Computed values

A Ni atom occupying a Mg lattice site in CdMgTe2 (P3m1, no. 156) was studied in r2SCAN+rVV10 with HSE06 band edges, where its number of unpaired electrons (q = +1) equals 3, its number of unpaired electrons (q = 0) equals 2 and its number of unpaired electrons (q = -1) equals 1.

As measured, (In0.25Ga0.75)2O3 (alloy) has a band gap of 4.55 eV (PLD film). Ga3InO6 (Cm, no. 8) was studied in r2SCAN with spin–orbit coupling, where its r²SCAN energy gap with spin-orbit interaction equals 2.34 eV.